compound & space group & functional & remark & result \\
\hline
rhombohedral Lu$_{2}$YAlO$_{6}$ & #148 & DFT-LDA & - & volume of the conventional unit cell (hexagonal axes) 355.2 Å³; number of atoms in the cell 30; volume per atom 11.84 Å³ \\
trigonal Nb$_{2}$NiSe$_{4}$ & #164 & r2SCAN+rVV10 & - & conventional cell volume (7 atoms) 133.1 Å³; volume per atom 19.01 Å³ \\
monoclinic Ta$_{8}$MoN$_{15}$ & #12 & r2SCAN meta-GGA & - & unit-cell volume (96 atoms) 1222 Å³ \\
orthorhombic SrCaHf$_{2}$O$_{6}$ & #65 & MACE-MPA-0+D3(BJ) (machine-learned potential) & - & unit cell volume 266.9 Å³; number of atoms in the cell 20; volume per atom 13.35 Å³ \\
monoclinic C$_{2}$H$_{2}$Cl$_{4}$ & #14 & PBEsol+D3 & - & unit cell volume 256.1 Å³; number of formula units Z 2 \\
NaAgAs2S4 & P1 & r2SCAN meta-GGA & - & unit-cell volume (Z = 1) 178.6 Å³; volume per atom 22.32 Å³ \\
Ca2Zn2SiAl & P-6m2 & HSE06 hybrid DFT & doubtful: it relaxed to a cell whose proportions differ from the given one's by over 8% & volume of the conventional unit cell 134.6 Å³; number of atoms in the cell 6 \\
orthorhombic TiTaRu$_{2}$ & #63 & DFT (PBEsol) & - & conventional cell volume (16 atoms) 237.2 Å³ \\
orthorhombic Ta$_{2}$W$_{3}$CN$_{4}$ & #38 & PET-OMat-S (machine-learned potential) & - & unit cell volume 213.1 Å³; number of formula units Z 2; volume per atom 10.65 Å³ \\
Cd2SnO4 & Pbam & r2SCAN meta-GGA & - & volume of the unit cell 177.5 Å³; number of formula units Z 2 \\
rhombohedral Rh$_{4}$Zn$_{3}$Sn & #166 & r2SCAN meta-GGA & - & unit cell volume (hexagonal axes, 24 atoms) 338.6 Å³; volume per atom 14.11 Å³ \\
tetragonal Hf$_{2}$TaIn & #123 & SCAN+rVV10 & - & cell volume (4 atoms) 80.68 Å³ \\
rhombohedral CrMoN$_{2}$ & #166 & MACE-MPA-0 (machine-learned potential) & not the ground state & conventional cell volume (hexagonal axes, Z = 3) 115.5 Å³ \\
monoclinic Cd$_{3}$Sn$_{2}$Se$_{2}$Te$_{3}$ & #12 & DFT-LDA & - & unit cell volume (20 atoms) 523.3 Å³ \\
cubic MnCoPdAl & #216 & r2SCAN meta-GGA & - & cell volume (Z = 4) 210.7 Å³ \\
rhombohedral ordered Sn$_{0.4}$Ge$_{0.2}$Si$_{0.4}$ & #160 & DFT (PBEsol) & - & unit-cell volume (hexagonal axes) 783.3 Å³; number of atoms in the cell 30 \\
trigonal AlSnF$_{7}$ & #152 & r2SCAN meta-GGA & - & unit cell volume (Z = 6) 738.7 Å³ \\
Nb3VO8F4 & Pmm2 & HSE06 hybrid DFT & - & unit cell volume (Z = 1) 232.5 Å³ \\
monoclinic TaRe$_{3}$S$_{4}$Te$_{4}$ & #6 & rev-vdW-DF2 & - & unit-cell volume 261.8 Å³; number of formula units Z 1 \\
tetragonal ordered ZnS$_{0.5}$Se$_{0.5}$ & #129 & PET-MAD-S 1.6 (machine-learned potential) & - & volume of the unit cell (8 atoms) 140.2 Å³ \\
tetragonal MgAl$_{6}$SiAs$_{8}$ & #113 & r2SCAN meta-GGA & - & cell volume (Z = 2) 734.4 Å³ \\
triclinic W$_{3}$SeF$_{16}$ & #1 & r2SCAN+rVV10 & - & volume of the conventional unit cell (Z = 1) 303.2 Å³ \\
GaAlO3 & R3c & DFT (PBEsol) & - & cell volume (hexagonal axes, 30 atoms) 273.4 Å³; volume per atom 9.113 Å³ \\
orthorhombic Pd$_{2}$Ni$_{3}$ & #71 & DFT (PBE) & - & unit cell volume (Z = 2) 128.4 Å³ \\